Calculated properties

CrFeCs$_6$S$_6$ (space group Cm, no. 8) by r²SCAN (remark: the magnetic order is undecided) => net moment 0.00 μB/formula unit
Cr3Pt5 (space group P4/mmm) by r²SCAN (remark: another spin order may be lower) => total magnetic moment per formula unit 9.82 μB
Ta$_2$Ra$_2$O$_7$ (space group Cmcm, no. 63) by r2SCAN+rVV10 => magnetic moment 0.00 μB per formula unit
AgLa$_2$N$_2$I$_2$ (space group I4/mmm, no. 139) by r2SCAN+rVV10 => net moment per formula unit 0.00 μB
SnCd$_2$SiP$_4$ (space group I$\bar{4}$, no. 82) by r2SCANh => net moment per formula unit 0.00 μB
2H-barium manganese trioxide (space group P6$_3$/mmc, no. 194) by GGA-PBE (remark: other calculations of this phase find no net moment) => magnetic moment 3.00 μB/formula unit
Ir$_2$Ru$_4$Mn$_3$Hf$_3$ (space group P4/mmm, no. 123) by HSE (remark: another spin order may be lower) => total spin moment per formula unit 12.03 μB
Sr8Mn2PtN8 (space group C2/m) by r²SCAN => net magnetic moment 0.00 μB/formula unit
La$_2$SrP (space group R$\bar{3}$m, no. 166) by r2SCAN+rVV10 => total spin moment 0.00 μB/formula unit
NbAuSn2 (space group Imma) by r²SCAN => magnetic moment 0.00 μB per formula unit
ErCaSe$_2$ (space group P4/mmm, no. 123) by r²SCAN (remark: 4f moments left out) => magnetic moment per formula unit 0.00 μB
RaAmC$_2$O$_6$F (space group R$\bar{3}$m, no. 166) by r²SCAN => net moment per formula unit 6.00 μB